Computed values

DFT-HSE06 run on rhombohedral Sn2TeSe (space group No. 166) finished: computed band gap = 0.00 eV
MGGAC run on trigonal KInO2 (space group No. 164) finished: electron effective mass = 0.34 m_e
r2SCAN-L run on Rb2InGaAs2O (space group Cm), at 3 GPa finished: electron effective mass = 0.31 m_e
r2SCAN+rVV10 with HSE06 band edges run on CdZnSe2 (space group Cm), In on Cd's site, site 2a at 0 0 0, in the growth that favours it most finished: formation energy with Fermi level in mid gap = -0.23 eV
r2SCAN+D4 run on PtAuTe4 (space group P-3m1), (0001) surface finished: surface energy = 0.25 J/m2
rev-vdW-DF2 run on tetragonal VPd2Au (space group No. 123), [100] axis strained uniaxially by +1.5% finished: lowest optical phonon at the zone centre (negative if imaginary) = 78.79 cm⁻¹
DFT-r2SCAN run on monoclinic BaPt2As2 (space group No. 12) finished: quadrupole coupling size (As) = 101 MHz, highest NQR line (As) = 53.5 MHz
r2SCAN+rVV10 run on C8H20N6NiS2 (space group P-1) finished: mean Bader basin volume (Ni) = 14.8 Å³, mean Bader basin volume (C) = 8.3 Å³, mean Bader basin volume (N) = 11.5 Å³, mean Bader basin volume (H) = 6.0 Å³, mean Bader basin volume (S) = 26.8 Å³
r2SCAN + SOC run on Ca3BiP (space group Pnma) (remark: The undoped crystal's own electrons and holes change the coefficient by 10 μV/K or more up to 10¹⁸ per cm³ at 900 K, and the second set's often at heavier doping and lower temperature too. Those values hang on the gap, and on giving electrons and holes the same relaxation time. r2SCAN usually makes a gap too narrow) finished: undoped Seebeck coefficient (a, 600 K) = -280 μV/K, undoped Seebeck coefficient (a, 900 K) = -210 μV/K, undoped Seebeck coefficient (b, 600 K) = 418 μV/K, undoped Seebeck coefficient (c, 600 K) = -447 μV/K, undoped Seebeck coefficient (c, 900 K) = -306 μV/K
DFT-r2SCAN run on monoclinic W3Mo9Ge4 (space group No. 6) finished: states at the Fermi level = 0.46 per eV per atom
r2SCAN+rVV10 run on β-rhenium tetrachloride (space group No. 13), (001) facet, Cl termination above Cl and Cl, from the bulk band edges finished: surface electron affinity = 5.54 eV
DFT-r2SCAN run on TiMn6Si6 (space group P6/mmm) (remark: metallic, and in good metals electrons carry most of the heat) finished: bulk over shear modulus = 1.32, longitudinal sound speed = 7.93 km/s, transverse sound speed = 4.87 km/s, mean sound speed = 5.38 km/s, Debye temperature = 687 K, minimum lattice thermal conductivity = 1.8 W/(m K)